AlGaN2(100) [wurtzite (11-20)]/Ba4Sb2O(001) by r²SCAN+rVV10 → work of separation 0.91 J m-2, shortest distance across the interface 2.75 Å, interface dipole (ID) 0.86 eV
Cu3Sn(021)/Sb2Se3(100) by r²SCAN+rVV10 (remark: this method failed a lab check: work of separation) → work of separation 0.66 J m-2